Simulation summary

With DFT-r2SCAN, we obtain for HgF2 (space group Fm-3m, no. 225) a lattice constant a of 5.562 Å, a density of 9.209 g/cm³, a mean distance to the nearest neighbour of 2.409 Å and a mean distance from Hg to its 8 nearest neighbours of 2.409 Å. Measurements on it find a = 5.54 Å (fluorite type). Calculations on KGaSi (space group P-6m2, no. 187) with DFT-r2SCAN yield a lattice constant a of 4.147 Å, a lattice constant c of 5.444 Å, a density of 2.804 g/cm³ and a mean distance to the nearest neighbour of 2.805 Å. With DFT-r2SCAN, we obtain for Ge3Si3C8 (space group R3m, no. 160) a lattice constant a of 3.094 Å, a lattice constant c of 52.96 Å, a density of 4.518 g/cm³ and a mean distance to the nearest neighbour of 1.848 Å. With DFT-r2SCAN, we obtain for HfZr2NiSi4 (space group Pm, no. 6) a lattice constant a of 5.088 Å, a lattice constant b of 3.746 Å, a lattice constant c of 7.075 Å, a density of 6.641 g/cm³, a mean distance to the nearest neighbour of 2.482 Å and a β of the conventional cell of 99.42 °.